[DFT (PBEsol)] monoclinic Mg4SSeTe2 in No. 6: transverse sound velocity vt of the polycrystalline aggregate = 2.025 km/s, Debye temperature (elastic) = 221.8 K
[G0W0 with spin-orbit coupling] triclinic Ag5Au3S4 in No. 1: calculated bandgap energy = 1.81 eV